Calculations on an O-site vacancy (V_{O}) in monoclinic Sr2ScSbO6 (site 4e at 0.31 0.23 0.03) with r2SCAN with HSE06 band edges (remark: further charges may be stable) yield an emission linewidth at 300 K for electron capture by the +1 charge state of 0.72 eV. With r2SCAN with HSE06 band edges, we obtain for an O self-interstitial (O_{i}) in LuNbO4 (P2/c) an emission linewidth at 300 K for electron capture by the -1 charge state of 0.80 eV.